DFT results

- NbScSi [P4/nmm, #129]: r2SCAN meta-GGA magnetic moment 0.2 μB/atom
- Sc3Se [Cmcm, #63]: r2SCAN meta-GGA magnetic moment 0.0 μB/atom
- ordered Cs1.5K0.5OsO4 [P-3m1, #164]: r2SCAN meta-GGA magnetic moment 0.0 μB/atom
- CuAgLi2F6 [P2_1/c, #14]: r²SCAN+U magnetic moment 0.0 μB/atom